Calculated properties

Compound	Symmetry	Case	Theory	Remark	Result
WAlO4	#65	-4.5% strain along [001], no Poisson relaxation	PET-OMat-S (machine-learned potential)	doubtful: it relaxed to a cell whose proportions differ from the given one's by over 8%	softest optical mode frequency at q = 0 (negative if unstable) 115.4 cm-1
In2O3	P31c	-	PBEsol	-	softest optical mode frequency at q = 0 (negative if unstable) -52.59 cm-1
FeNi3S4	#215	-	PBEsol	-	softest optical mode frequency at q = 0 (negative if unstable) 119.1 cm-1
Mg3PCl3	Pm-3m	-	r2SCAN	-	softest optical mode frequency at q = 0 (negative if unstable) 100.5 cm-1; lattice thermal conductivity (κxx + κyy + κzz)/3 at 300 K 3.770 W/(m·K); mean phonon thermal conductivity κph at 300 K, excluding phonon-isotope scattering 3.826 W/(m·K)
MgPtPd2	#123	biaxial ε∥ = +1%, (001) plane	r2SCAN	-	softest optical mode frequency at q = 0 (negative if unstable) 120.3 cm-1
MgSc2Zr	P4/mmm	-	MACE-MPA-0 (machine-learned potential)	-	softest optical mode frequency at q = 0 (negative if unstable) 132.3 cm-1
TiCu3	#123	-	PBEsol	-	softest optical mode frequency at q = 0 (negative if unstable) 138.6 cm-1; basal-plane resistivity due to electron-phonon scattering at 300 K 14.92 μΩ·cm; EPC constant λ 0.502; 300 K electron mean free path 5.793 nm
Cs2NaAgF6	#225	-	LDA	-	softest optical mode frequency at q = 0 (negative if unstable) 79.34 cm-1